Calculated properties

Crystal	Symmetry	Method	Result
Cu$_{8}$Ru	I4/mmm, No. 139	PBEsol	cell volume (18 atoms) 209.2 Å³
pyrochlore Cd$_{2}$O$_{7}$Ru$_{2}$	-	r2SCAN	cell volume 1041 Å³; number of atoms in the cell 88
BaMn$_{2}$P$_{2}$	P-3m1, No. 164	r2SCAN	volume of the unit cell (Z = 1) 114.5 Å³
KLiMoO$_{4}$	I-4, No. 82	BEEF-vdW	cell volume V 276.7 Å³; number of atoms in the cell 14
Ca(OH)2	P-3m1	revPBE+D3	volume of the unit cell (Z = 1) 53.10 Å³
AsIn$_{3}$NP	P3m1, No. 156	PET-OMat-S (machine-learned potential)	volume of the conventional unit cell (6 atoms) 142.6 Å³
NbO$_{4}$Ti	P-4m2, No. 115	LDA	volume of the conventional unit cell 58.39 Å³; number of atoms in the cell 6
CoNi$_{2}$Si$_{3}$Zr$_{3}$	P-62m, No. 189	PBEsol	unit cell volume 129.9 Å³; number of atoms in the cell 9; volume per atom 14.44 Å³
NaCl-type yttrium antimonide	-	vdW-DF3-opt2	conventional cell volume (Z = 4) 233.4 Å³
MoSn3S6Se2	C2/m	r2SCAN	unit cell volume (Z = 2) 577.7 Å³
Ba$_{3}$SiO$_{5}$ (tribarium silicate)	I4/mcm, No. 140	SevenNet-0 (machine-learned potential)	volume of the unit cell 624.3 Å³; number of atoms in the cell 36
WMo2Si6	C222	LDA	volume of the unit cell (Z = 2) 236.4 Å³; volume per atom 13.13 Å³
RhO	R-3m	r2SCAN	conventional cell volume (hexagonal axes) 139.8 Å³; number of atoms in the cell 12; volume per atom 11.65 Å³
Na3Cr3GeO8	P2/m	SevenNet-l3i5 (machine-learned potential)	unit cell volume (Z = 1) 170.8 Å³
ordered SnS$_{0.5}$Se$_{1.5}$	Pmn2$_{1}$, No. 31	r2SCAN+rVV10	unit cell volume (12 atoms) 307.6 Å³
HfMgNiZn	F-43m, No. 216	PBEsol	unit cell volume (16 atoms) 247.8 Å³
Ni$_{5}$Ti	Cmmm, No. 65	LDA	conventional cell volume (12 atoms) 127.4 Å³
Al$_{5}$As$_{4}$InP$_{2}$	P1, No. 1	PBEsol	unit cell volume 274.1 Å³; number of atoms in the cell 12; volume per atom 22.84 Å³
Al$_{4}$CaY	F-43m, No. 216	r2SCAN	volume of the unit cell (Z = 4) 494.6 Å³
Mg$_{2}$O$_{4}$SnZn	P2/m, No. 10	PBEsol	unit cell volume 91.06 Å³; number of formula units Z 1; volume per atom 11.38 Å³
rhombohedral BTO	R3m, No. 160	HSEsol	cell volume V (hexagonal axes) 187.3 Å³; number of formula units Z 3
ordered In$_{0.5}$Al$_{0.5}$P$_{0.5}$As$_{0.5}$	Pmm2, No. 25	PBEsol	unit-cell volume 95.95 Å³; number of atoms in the cell 4
La3NbO7	Cmcm	PBEsol	unit cell volume (44 atoms) 643.4 Å³
Nb$_{12}$Se$_{16}$Zn	P-1, No. 2	r2SCAN+rVV10	volume of the conventional unit cell (29 atoms) 605.5 Å³; volume per atom 20.88 Å³
Ba$_{3}$SiTe$_{5}$	Pna2$_{1}$, No. 33	r2SCAN	unit-cell volume 1431 Å³; number of formula units Z 4
HfMg$_{4}$O$_{8}$Sn	F-43m, No. 216	PET-OMat-S (machine-learned potential)	cell volume (56 atoms) 653.3 Å³
UV$_{2}$O$_{8}$ (uranyl metavanadate)	C2/m, No. 12	r2SCAN+rVV10	unit cell volume 560.6 Å³; number of formula units Z 4
SiTa	Cmmm, No. 65	PET-OMat-S (machine-learned potential)	conventional cell volume (4 atoms) 63.40 Å³; volume per atom 15.85 Å³
Co$_{3}$MnNi$_{2}$	C2/m, No. 12	PBEsol	unit cell volume 125.9 Å³; number of atoms in the cell 12
AlIn$_{2}$Ir$_{3}$	P4/mmm, No. 123	PET-OMat-S (machine-learned potential)	volume of the unit cell 96.48 Å³; number of atoms in the cell 6
AuCdNaS$_{2}$	P3m1, No. 156	AM05	unit-cell volume (5 atoms) 111.3 Å³
ordered AlP$_{0.25}$As$_{0.5}$Sb$_{0.25}$	Cm, No. 8	PBE+D3(BJ)	volume of the unit cell (16 atoms) 377.7 Å³